Simulation summary

Calculations on diffusion of the Ga_Si-Vac_Si complex in diamond-cubic Si (1- charge state, unpaired electrons: 2) with HSE06 (remark: this method missed its lab check) yield an energy barrier for migration in three dimensions of 1.40 eV.
With CCSD(T) embedded in RPA+, we obtain for diffusion of interstitial Ar in β-Si3N4 (neutral charge state) (remark: this method missed its lab check) a barrier height for migration in the [0 0 1] direction of 0.05 eV.